First-principles data

formula & symmetry & system & theory & mean isomer shift against Ir metal [mm/s] \\
\hline
Sr3Ir7Zn2 & R-3m & 193Ir Mössbauer spectrum & r2SCAN meta-GGA & 0.96 \\
tetragonal Mn3RuIr12 intermetallic & P4/mmm, No. 123 & Ir-193 Moessbauer spectrometry & r2SCAN meta-GGA & 0.43 \\
orthorhombic iridium aluminum silicide (IrAlSi) & Pmn2_1, No. 31 & Ir-193 Moessbauer spectrometry & r2SCAN meta-GGA & 0.68 \\